First-principles data

When Ba3Mg2Ag4 (C2/m, No. 12) is calculated with r2SCAN meta-GGA, the hull distance is 34 meV atom⁻¹, the E_coh per atom is 2.54 eV per atom, the electronic density of states at the Fermi level N(E_F) is 0.70 per eV per atom, the unrenormalized Sommerfeld coefficient γ_0 is 14.94 mJ/(mol K²) and the volumetric mass density is 5.34 g/cm^3.
When La2Pd2GeAs (P-6m2, No. 187) is calculated with r2SCAN meta-GGA, the hull distance is 23 meV atom⁻¹, the E_coh per atom is 5.00 eV per atom, the electronic density of states at the Fermi level N(E_F) is 0.52 per eV per atom, the unrenormalized Sommerfeld coefficient γ_0 is 7.32 mJ/(mol K²) and the volumetric mass density is 7.74 g/cm^3.
When Nb8Ni2PdSb4 (I-42m, No. 121) is calculated with r2SCAN meta-GGA, the hull distance is 33 meV atom⁻¹, the E_coh per atom is 5.34 eV per atom, the electronic density of states at the Fermi level N(E_F) is 0.69 per eV per atom, the unrenormalized Sommerfeld coefficient γ_0 is 24.4 mJ/(mol K²), the volumetric mass density is 8.89 g/cm^3 and the SOC-corrected formation energy is -0.338 eV per atom.
We ran r2SCAN meta-GGA on CeAu4Cd2 (I4/mmm, No. 139) and found that its hull distance is 0.0 meV atom⁻¹, its E_coh per atom is 3.38 eV per atom, its electronic density of states at the Fermi level N(E_F) is 0.44 per eV per atom, its unrenormalized Sommerfeld coefficient γ_0 is 7.35 mJ/(mol K²), its volumetric mass density is 13.32 g/cm^3 and its SOC-corrected formation energy is -0.556 eV per atom.
We ran r2SCAN meta-GGA on Mg(NO3)3 (Cc) and found that its hull distance is 94 meV atom⁻¹, its E_coh per atom is 3.80 eV per atom, its electronic density of states at the Fermi level N(E_F) is 0.45 per eV per atom, its unrenormalized Sommerfeld coefficient γ_0 is 13.9 mJ/(mol K²) and its volumetric mass density is 2.00 g/cm^3.
When YCuAg (P2_1/c, No. 14) is calculated with r2SCAN meta-GGA, the hull distance is 19 meV atom⁻¹, the E_coh per atom is 3.89 eV per atom, the electronic density of states at the Fermi level N(E_F) is 0.64 per eV per atom, the unrenormalized Sommerfeld coefficient γ_0 is 4.53 mJ/(mol K²) and the volumetric mass density is 7.33 g/cm^3.
When Pd8Ga2Te (C2/m, No. 12) is calculated with r2SCAN meta-GGA, the hull distance is 16 meV atom⁻¹, the E_coh per atom is 4.15 eV per atom, the electronic density of states at the Fermi level N(E_F) is 0.43 per eV per atom, the unrenormalized Sommerfeld coefficient γ_0 is 11.2 mJ/(mol K²), the volumetric mass density is 10.69 g/cm^3 and the SOC-corrected formation energy is -0.441 eV per atom.
We ran r2SCAN meta-GGA on LaMgPd6 (P4/mmm, No. 123) and found that its hull distance is 25 meV atom⁻¹, its E_coh per atom is 4.40 eV per atom, its electronic density of states at the Fermi level N(E_F) is 0.70 per eV per atom, its unrenormalized Sommerfeld coefficient γ_0 is 13.28 mJ/(mol K²) and its volumetric mass density is 9.83 g/cm^3.
We ran r2SCAN meta-GGA on ScPdCuSi2 (I-4m2) and found that its hull distance is 0.0 meV atom⁻¹, its E_coh per atom is 4.97 eV per atom, its electronic density of states at the Fermi level N(E_F) is 0.31 per eV per atom, its unrenormalized Sommerfeld coefficient γ_0 is 3.65 mJ/(mol K²) and its volumetric mass density is 5.90 g/cm^3.
When Cs3K2YF9 (P-3m1) is calculated with r2SCAN meta-GGA, the hull distance is 64 meV atom⁻¹, the E_coh per atom is 4.19 eV per atom, the electronic density of states at the Fermi level N(E_F) is 0.50 per eV per atom, the unrenormalized Sommerfeld coefficient γ_0 is 17.7 mJ/(mol K²) and the volumetric mass density is 3.71 g/cm^3.
When Ti3PSe3 (I4_132, No. 214) is calculated with r2SCAN meta-GGA, the hull distance is 19 meV atom⁻¹, the E_coh per atom is 4.90 eV per atom, the electronic density of states at the Fermi level N(E_F) is 0.27 per eV per atom, the unrenormalized Sommerfeld coefficient γ_0 is 4.41 mJ/(mol K²) and the volumetric mass density is 5.17 g/cm^3.
We ran r2SCAN meta-GGA on La2Ni8Sb (Amm2) and found that its hull distance is 125 meV atom⁻¹, its E_coh per atom is 4.61 eV per atom, its electronic density of states at the Fermi level N(E_F) is 0.71 per eV per atom, its unrenormalized Sommerfeld coefficient γ_0 is 18.5 mJ/(mol K²), its volumetric mass density is 8.31 g/cm^3 and its SOC-corrected formation energy is -0.283 eV per atom.
We ran r2SCAN meta-GGA on Ag2Ga (Cmcm, No. 63) and found that its hull distance is 24 meV atom⁻¹, its E_coh per atom is 2.85 eV per atom, its electronic density of states at the Fermi level N(E_F) is 0.27 per eV per atom, its unrenormalized Sommerfeld coefficient γ_0 is 1.89 mJ/(mol K²) and its volumetric mass density is 9.35 g/cm^3.
We ran r2SCAN meta-GGA on Rb3Li2AgF9 (P-3m1, No. 164) and found that its hull distance is 26 meV atom⁻¹, its E_coh per atom is 3.49 eV per atom, its electronic density of states at the Fermi level N(E_F) is 0.43 per eV per atom, its unrenormalized Sommerfeld coefficient γ_0 is 15.2 mJ/(mol K²) and its volumetric mass density is 4.08 g/cm^3.
When MgZr3Co4 (R-3m, No. 166) is calculated with r2SCAN meta-GGA, the hull distance is 12 meV atom⁻¹, the E_coh per atom is 4.95 eV per atom, the electronic density of states at the Fermi level N(E_F) is 0.38 per eV per atom, the unrenormalized Sommerfeld coefficient γ_0 is 7.20 mJ/(mol K²) and the volumetric mass density is 7.06 g/cm^3.
We ran r2SCAN meta-GGA on Mn5Pd10In4Sb (R-3m, No. 166) and found that its hull distance is 12 meV atom⁻¹, its E_coh per atom is 4.01 eV per atom, its electronic density of states at the Fermi level N(E_F) is 0.40 per eV per atom, its unrenormalized Sommerfeld coefficient γ_0 is 18.8 mJ/(mol K²), its volumetric mass density is 9.79 g/cm^3 and its SOC-corrected formation energy is -0.537 eV per atom.
We ran r2SCAN meta-GGA on WAlB (Cmcm) and found that its hull distance is 0.0 meV atom⁻¹, its E_coh per atom is 6.24 eV per atom, its electronic density of states at the Fermi level N(E_F) is 0.19 per eV per atom, its unrenormalized Sommerfeld coefficient γ_0 is 1.35 mJ/(mol K²), its volumetric mass density is 10.64 g/cm^3 and its SOC-corrected formation energy is -0.302 eV per atom.
When Rb3Cu2CdCl9 (P-3m1) is calculated with r2SCAN+rVV10, the hull distance is 32 meV atom⁻¹, the E_coh per atom is 3.14 eV per atom, the electronic density of states at the Fermi level N(E_F) is 0.05 per eV per atom, the unrenormalized Sommerfeld coefficient γ_0 is 1.8 mJ/(mol K²) and the volumetric mass density is 3.75 g/cm^3.
When TaNiRhZn (F-43m) is calculated with r2SCAN meta-GGA, the hull distance is 84 meV atom⁻¹, the E_coh per atom is 5.26 eV per atom, the electronic density of states at the Fermi level N(E_F) is 0.21 per eV per atom, the unrenormalized Sommerfeld coefficient γ_0 is 2.00 mJ/(mol K²), the volumetric mass density is 12.22 g/cm^3 and the SOC-corrected formation energy is -0.385 eV per atom.
We ran r2SCAN meta-GGA on YZrCo2 (Amm2, No. 38) and found that its hull distance is 153 meV atom⁻¹, its E_coh per atom is 4.88 eV per atom, its electronic density of states at the Fermi level N(E_F) is 0.54 per eV per atom, its unrenormalized Sommerfeld coefficient γ_0 is 5.04 mJ/(mol K²) and its volumetric mass density is 6.61 g/cm^3.
When Ba2Mg3Au2 (C2/m, No. 12) is calculated with r2SCAN meta-GGA, the hull distance is 26 meV atom⁻¹, the E_coh per atom is 2.79 eV per atom, the electronic density of states at the Fermi level N(E_F) is 0.63 per eV per atom, the unrenormalized Sommerfeld coefficient γ_0 is 10.43 mJ/(mol K²), the volumetric mass density is 6.11 g/cm^3 and the SOC-corrected formation energy is -0.509 eV per atom.
We ran r2SCAN meta-GGA on Cu8ZnIn3 (R3m, No. 160) and found that its hull distance is 42 meV atom⁻¹, its E_coh per atom is 3.33 eV per atom, its electronic density of states at the Fermi level N(E_F) is 0.31 per eV per atom, its unrenormalized Sommerfeld coefficient γ_0 is 8.8 mJ/(mol K²) and its volumetric mass density is 8.96 g/cm^3.
We ran r2SCAN meta-GGA on ScZrRu (Cmcm, No. 63) and found that its hull distance is 37 meV atom⁻¹, its E_coh per atom is 5.80 eV per atom, its electronic density of states at the Fermi level N(E_F) is 0.66 per eV per atom, its unrenormalized Sommerfeld coefficient γ_0 is 4.68 mJ/(mol K²) and its volumetric mass density is 6.88 g/cm^3.
We ran r2SCAN+rVV10 on CsCu2PdCl8 (C2/m, No. 12) and found that its hull distance is 94 meV atom⁻¹, its E_coh per atom is 2.97 eV per atom, its electronic density of states at the Fermi level N(E_F) is 0.24 per eV per atom, its unrenormalized Sommerfeld coefficient γ_0 is 6.7 mJ/(mol K²) and its volumetric mass density is 3.52 g/cm^3.
We ran r2SCAN meta-GGA on Y2Fe2B2CN (P4mm, No. 99) and found that its hull distance is 60 meV atom⁻¹, its E_coh per atom is 6.04 eV per atom, its electronic density of states at the Fermi level N(E_F) is 0.26 per eV per atom, its unrenormalized Sommerfeld coefficient γ_0 is 4.88 mJ/(mol K²) and its volumetric mass density is 5.81 g/cm^3.
We ran r2SCAN+rVV10 on RhV2Te6 (C2/m, No. 12) and found that its hull distance is 107 meV atom⁻¹, its E_coh per atom is 3.83 eV per atom, its electronic density of states at the Fermi level N(E_F) is 0.24 per eV per atom, its unrenormalized Sommerfeld coefficient γ_0 is 5.22 mJ/(mol K²), its volumetric mass density is 7.01 g/cm^3 and its SOC-corrected formation energy is -0.414 eV per atom.
When Y5PdSb2 (Pnma, No. 62) is calculated with r2SCAN+rVV10, the hull distance is 0.0 meV atom⁻¹, the E_coh per atom is 4.94 eV per atom, the electronic density of states at the Fermi level N(E_F) is 0.55 per eV per atom, the unrenormalized Sommerfeld coefficient γ_0 is 10.32 mJ/(mol K²), the volumetric mass density is 6.09 g/cm^3 and the SOC-corrected formation energy is -0.974 eV per atom.
When Ba2In3Sn (Cm, No. 8) is calculated with r2SCAN meta-GGA, the hull distance is 43 meV atom⁻¹, the E_coh per atom is 3.06 eV per atom, the electronic density of states at the Fermi level N(E_F) is 0.38 per eV per atom, the unrenormalized Sommerfeld coefficient γ_0 is 5.34 mJ/(mol K²), the volumetric mass density is 6.13 g/cm^3 and the SOC-corrected formation energy is -0.640 eV per atom.
We ran r2SCAN+rVV10 on La4ZnTe3 (Cmmm, No. 65) and found that its hull distance is 28 meV atom⁻¹, its E_coh per atom is 4.70 eV per atom, its electronic density of states at the Fermi level N(E_F) is 0.49 per eV per atom, its unrenormalized Sommerfeld coefficient γ_0 is 9.28 mJ/(mol K²), its volumetric mass density is 6.31 g/cm^3 and its SOC-corrected formation energy is -1.430 eV per atom.
We ran r2SCAN meta-GGA on CoIrGe4 (P4/mmm, No. 123) and found that its hull distance is 71 meV atom⁻¹, its E_coh per atom is 4.66 eV per atom, its electronic density of states at the Fermi level N(E_F) is 0.40 per eV per atom, its unrenormalized Sommerfeld coefficient γ_0 is 5.64 mJ/(mol K²), its volumetric mass density is 9.41 g/cm^3 and its SOC-corrected formation energy is -0.092 eV per atom.
We ran r2SCAN+rVV10 on Cs2Ce2ScS6 (C2/m, No. 12) and found that its hull distance is 24 meV atom⁻¹, its E_coh per atom is 5.06 eV per atom, its electronic density of states at the Fermi level N(E_F) is 0.94 per eV per atom, its unrenormalized Sommerfeld coefficient γ_0 is 24.3 mJ/(mol K²) and its volumetric mass density is 3.81 g/cm^3.
We ran r2SCAN meta-GGA on Pt5Cu6 (P1, No. 1) and found that its hull distance is 45 meV atom⁻¹, its E_coh per atom is 4.84 eV per atom, its electronic density of states at the Fermi level N(E_F) is 0.58 per eV per atom, its unrenormalized Sommerfeld coefficient γ_0 is 15.1 mJ/(mol K²), its volumetric mass density is 15.29 g/cm^3 and its SOC-corrected formation energy is -0.125 eV per atom.